First-principles data

Cu2FeAsO6 (space group P1, #1) | r2SCAN+U | theoretical least direct gap: 1.55 eV
Fr2Pd3S4 (space group Fmmm, #69) | r2SCAN+rVV10 shifted to the HSE06 gap | theoretical onset above band gap: 0.15 eV | onset of direct absorption at 10 per μm: 2.76 eV | direct absorption at 589 nm: 0.00 per μm | efficiency of an ideal solar cell 0.5 μm thick by direct absorption: 11.3 %
La2S2Se (space group R-3m, #166) | r2SCAN+D3(BJ) | formation energy: -2.37 eV/atom
monoclinic ruthenium tetraphosphide(010) surface, film thickness 9.3 Å | GW (G₀W₀@r2SCAN) | theoretical band gap: 0.92 eV [lab value: bulk RuP4 (r, CdP4 type, P21/c): band gap = 0.38 eV (powder, 300 to 500 K, thermal gap, twice the resistivity activation energy, resistivity vs temperature)]
EuZrS3 (space group Pnma, #62) | r2SCAN | field gradient Vzz (Eu): -7.71 ×10²¹ V/m² | field gradient's asymmetry (Eu): 0.39 | quadrupole coupling size (Eu): 168 MHz | highest NQR line (Eu): 49.1 MHz | field gradient Vzz (Zr): 2.58 ×10²¹ V/m² | field gradient's asymmetry (Zr): 0.68
LaPd3PtB (space group P6/mmm, #191) | r2SCAN | field gradient Vzz (Pd): -10.4 ×10²¹ V/m² | field gradient's asymmetry (Pd): 0.99 | quadrupole coupling size (Pd): 165 MHz | highest NQR line (Pd): 43.9 MHz | field gradient Vzz (B): -0.52 ×10²¹ V/m² | field gradient's asymmetry (B): 0.00
Na2InPuBr8 (space group P2/m, #10) | r2SCAN+U | electrons per atom (filled shells, In 5s): 0.9 | band centre from the valence band top (filled shells, In 5s): -6.01 eV | electrons per atom (filled shells, In 5p): 1.4 | electrons per atom (filled shells, Pu 6d): 1.8 | electrons per atom (filled shells, Pu 5f): 5.3 | band centre from the valence band top (filled shells, Pu 5f): -0.52 eV
Ba(OH)2·H2O (space group Pmc21), electrons | r2SCAN + SOC | Seebeck coefficient at 900 K (doping 1e+18 per cm³): -553 μV/K | Seebeck coefficient at 900 K (doping 1e+19 per cm³): -356 μV/K | Seebeck coefficient at 900 K (doping 1e+20 per cm³): -171 μV/K
α-quartz SiO2 (space group P3221), Mg on Si's site next to interstitial K | r2SCAN (remark: the host may rearrange around Mg_Si–K_i(-3); Mg_Si–K_i(-3) may not be converged; at or just beyond a band edge in HSE06) | transition level above valence band (-1/-3): 7.03 eV
Fe2GaSi (space group Pm-3m, #221) | r2SCAN | field gradient Vzz (Fe): 0.16 ×10²¹ V/m² | field gradient's asymmetry (Fe): 0.00
Mo3Al2C (space group P4132, #213), V_Al⁰, Al-rich | r2SCAN | formation energy: 0.99 eV
MgNiAl3 (space group P4/mmm, #123) | r2SCAN | formation energy: -0.26 eV/atom
ordered Zr0.5Hf0.5Ga2 (space group P6/mmm, #191) | PBEsol | bulk modulus: 123 GPa
LuCr4Al8 (space group I4/mmm, #139) | r2SCAN | states at the Fermi level: 0.30 per eV per atom
CaBi2TiO6 (space group R3, #146), pressurized to 16 GPa | HSE06 | theoretical smallest direct gap: 3.836 eV
Ag2Bi2O2SSe (space group P4mm, #99) | HSE06+D3 | lattice constant a: 3.946 Å | lattice constant c: 9.250 Å | density: 8.954 g/cm³ | mean distance to the nearest neighbour: 2.500 Å
ThNI (thorium nitride iodide) (space group P4/nmm, #129), O_I, growth conditions most conducive to defect formation | r2SCAN+rVV10 with HSE06 band edges | formation energy with Fermi level at valence band top (charge +1): 2.29 eV | formation energy with Fermi level at valence band top (charge -1): 4.29 eV
Ba8La15CrO32(11-20) surface (space group R-3m, #166) | r2SCAN (remark: may be polar) | surface energy: 0.90 J/m2
ordered NbGa0.5Al0.5 (space group P21/m, #11) | r2SCAN | resistivity times mean free path along worst axis: 27.8 ×10⁻¹⁶ Ω m²
Zr5N6 (space group C2/m), (131) surface | r2SCAN | surface energy: 1.30 J/m2
half-Heusler TaPtGa, [110] axis strained uniaxially by +1% | PET-OMAD-S (machine-learned potential) | energy relative to the unstrained cell: 1.057 meV/atom | uniaxial stress, positive in tension: 1.908 GPa
MnFe2Sb2(PO4)6 (space group R-3, #148) | r2SCAN+U | other spins edge below the valence band top: 0.24 eV | other spins edge above the conduction band bottom: 1.30 eV
Sm3Si6N11 (space group P4bm, #100) | r2SCAN | bulk over shear modulus: 1.49 | longitudinal sound speed: 7.56 km/s | transverse sound speed: 4.50 km/s | mean sound speed: 4.98 km/s | Debye temperature: 645 K | minimum lattice thermal conductivity: 1.7 W/(m K)
YCu8Ga4 (space group I4/mmm) | r2SCAN | width of hyperbolic range: 0.00 eV | mean interband ε2 from 800 to 2500 nm: 50